Computed values

AM05 predicts that As2In4NP (space group No. 115) has a conventional cell volume (8 atoms) of 191.0 Å³ and a volume per atom of 23.88 Å³.
DFT-PBEsol gives F2Zn (space group No. 225) a conventional cell volume (12 atoms) of 124.3 Å³.
DFT-PBE predicts that LuAlS3 (space group C2/m) has a conventional cell volume of 421.5 Å³, a number of formula units Z of 4 and a volume per atom of 21.08 Å³.
DFT-HSE06 gives BeP2 (space group No. 4) a conventional cell volume (24 atoms) of 386.4 Å³.
DFT-PBE gives Hf3SnO8 (space group P-4m2) a conventional cell volume (Z = 1) of 138.8 Å³ and a volume per atom of 11.56 Å³.
DFT-PBE gives AlCuNbZr3 (space group No. 5) a conventional cell volume (12 atoms) of 229.8 Å³ and a volume per atom of 19.15 Å³.
DFT-PBE predicts that NaTl-type LiZn has a conventional cell volume (Z = 8) of 234.5 Å³.
DFT-PBEsol gives GeSn (space group No. 164) a conventional cell volume (4 atoms) of 114.9 Å³.
DFT-PBE gives BiCsMg (space group No. 129) a conventional cell volume of 239.2 Å³, a number of formula units Z of 2 and a volume per atom of 39.86 Å³.
DFT-PBEsol gives Ge3N8Si3 (space group No. 174) a conventional cell volume (14 atoms) of 159.1 Å³ and a volume per atom of 11.37 Å³.
MACE-MPA-0 (machine-learned potential) predicts that Al3As4In (space group No. 8) has a conventional cell volume (16 atoms) of 395.5 Å³.
optB88-vdW gives Ge2Si2TiV (space group No. 22) a conventional cell volume (Z = 4) of 355.8 Å³.
MACE-MPA-0 (machine-learned potential) gives AlGa3Pd4 (space group No. 229) a conventional cell volume of 236.2 Å³ and a number of formula units Z of 2.
DFT-r2SCAN gives Be2PdS3 (space group No. 44) a conventional cell volume of 191.6 Å³, a number of formula units Z of 2 and a volume per atom of 15.97 Å³.
DFT-PBEsol gives beta-brass (CuZn) a conventional cell volume (Z = 1) of 24.76 Å³.
optPBE-vdW gives Ag4Sc (space group I4/m) a conventional cell volume (Z = 2) of 183.7 Å³.
DFT (LDA) predicts that CaCo2O4 (space group No. 227) has a conventional cell volume (56 atoms) of 569.7 Å³.
DFT-PBE predicts that N3Ti2Zr (space group No. 139) has a conventional cell volume of 127.2 Å³, a number of formula units Z of 2 and a volume per atom of 10.60 Å³.
r2SCAN+rVV10 gives AgPd2Ra2 (space group No. 71) a conventional cell volume of 277.7 Å³ and a number of formula units Z of 2.
PET-OMat-S (machine-learned potential) predicts that PtSiSn2Sr (space group No. 107) has a conventional cell volume (10 atoms) of 238.9 Å³.
DFT-PBEsol gives GeSi3 (space group No. 8) a conventional cell volume of 495.5 Å³ and a number of formula units Z of 6.
DFT-r2SCAN gives MoO8Zr3 (space group No. 121) a conventional cell volume of 265.2 Å³ and a number of formula units Z of 2.
SevenNet-l3i5 (machine-learned potential) gives CCrWZr (space group No. 187) a conventional cell volume of 113.0 Å³ and a number of formula units Z of 2.
r2SCAN+U gives Fe3O8 (space group No. 166) a conventional cell volume (hexagonal axes, Z = 3) of 357.4 Å³.